As1 Ba2 Bi3 Pd4 (P-4m2)
functional: r²SCAN+rVV10
ρλ product along the least favorable axis: 103 ×10⁻¹⁶ Ω m²

Al1 B2 Mg2 Rh5 (P4/mbm)
functional: r2SCAN
ρλ product along the least favorable axis: 26.8 ×10⁻¹⁶ Ω m²

Ba2PtGa3 (Pmm2)
functional: r2SCAN
ρλ product along the least favorable axis: 188 ×10⁻¹⁶ Ω m²

Ir3 Mg2 Pt1 Si4 (P-4m2)
functional: r2SCAN
ρλ product along the least favorable axis: 32.2 ×10⁻¹⁶ Ω m²

Bi1 Pd1 (P63/mmc)
functional: r2SCAN
ρλ product along the least favorable axis: 11.9 ×10⁻¹⁶ Ω m²

Al6 Cu5 Pt1 (Immm)
functional: r2SCAN
ρλ product along the least favorable axis: 17.3 ×10⁻¹⁶ Ω m²

Mg1 Pt2 Ta1 (Pmm2)
functional: r2SCAN
ρλ product along the least favorable axis: 12.3 ×10⁻¹⁶ Ω m²

Ba3 Ca4 Mg1 (P4/mmm)
functional: r2SCAN
ρλ product along the least favorable axis: 819 ×10⁻¹⁶ Ω m²

Ca5 Ga1 Zn4 (P4/mmm)
functional: r2SCAN
ρλ product along the least favorable axis: 13.6 ×10⁻¹⁶ Ω m²

Mg8 Sr1 Zn4 (I4/mmm)
functional: r2SCAN
ρλ product along the least favorable axis: 17.8 ×10⁻¹⁶ Ω m²

Cu6 Sn1 Zn1 (P-6m2)
functional: r2SCAN
ρλ product along the least favorable axis: 10.0 ×10⁻¹⁶ Ω m²

ordered Hf0.5Zr1.5SnC (P3m1)
functional: r2SCAN
ρλ product along the least favorable axis: 29.4 ×10⁻¹⁶ Ω m²

Mo2 W1 (Fmmm)
functional: r2SCAN
ρλ product along the least favorable axis: 8.56 ×10⁻¹⁶ Ω m²

Cu1 Mg2 Ni3 (R-3m)
functional: r2SCAN
ρλ product along the least favorable axis: 10.3 ×10⁻¹⁶ Ω m²

HfZrTiNi2Pd2As4 (Pm)
functional: r2SCAN
ρλ product along the least favorable axis: 254 ×10⁻¹⁶ Ω m²

Ir1 P2 Zr6 (P-62m)
functional: r2SCAN
ρλ product along the least favorable axis: 21.0 ×10⁻¹⁶ Ω m²

Cu2 Ni5 Zn2 (P-1)
functional: r2SCAN
ρλ product along the least favorable axis: 14.9 ×10⁻¹⁶ Ω m²
current spin polarisation P: 53 %

Ge3 P1 Sc8 Te4 (R-3m)
functional: r2SCAN
ρλ product along the least favorable axis: 45.0 ×10⁻¹⁶ Ω m²

Co1 Ir1 Te6 (R-3)
functional: r2SCAN
ρλ product along the least favorable axis: 30.7 ×10⁻¹⁶ Ω m²

Rh1 Ti3 Zr2 (R-3m)
functional: r2SCAN
ρλ product along the least favorable axis: 15.1 ×10⁻¹⁶ Ω m²

Ac1 Al1 Pd4 (Cmmm)
functional: r2SCAN
ρλ product along the least favorable axis: 29.6 ×10⁻¹⁶ Ω m²

Ag1 Ge4 Ni3 Y2 (P-4m2)
functional: r2SCAN
ρλ product along the least favorable axis: 19.9 ×10⁻¹⁶ Ω m²

Co2 In1 Zr2 (Cmmm)
functional: r2SCAN
ρλ product along the least favorable axis: 43.3 ×10⁻¹⁶ Ω m²

Ag1 Pd7 Sb2 (I4/mmm)
functional: r2SCAN
ρλ product along the least favorable axis: 17.2 ×10⁻¹⁶ Ω m²

Ir1 La1 N1 Si1 (P4/nmm)
functional: r2SCAN
ρλ product along the least favorable axis: 20.4 ×10⁻¹⁶ Ω m²

Au5 Ca6 (Immm)
functional: r2SCAN
ρλ product along the least favorable axis: 20.3 ×10⁻¹⁶ Ω m²

Fe4Rh3 (I4/mmm)
functional: r2SCAN
ρλ product along the least favorable axis: 19.5 ×10⁻¹⁶ Ω m²
current spin polarisation P: 52 %

C2 Ca1 Co2 (I4/mmm)
functional: r2SCAN
ρλ product along the least favorable axis: 18.4 ×10⁻¹⁶ Ω m²

Sr2Mg5In5 (Pmmm)
functional: r2SCAN
ρλ product along the least favorable axis: 19.9 ×10⁻¹⁶ Ω m²

TiW3 (P4/mmm)
functional: r2SCAN
ρλ product along the least favorable axis: 6.80 ×10⁻¹⁶ Ω m²

Sc4P2Se (R-3m)
functional: r2SCAN
ρλ product along the least favorable axis: 62.9 ×10⁻¹⁶ Ω m²

Ni1 Ti2 V3 (R-3m)
functional: r2SCAN
ρλ product along the least favorable axis: 17.5 ×10⁻¹⁶ Ω m²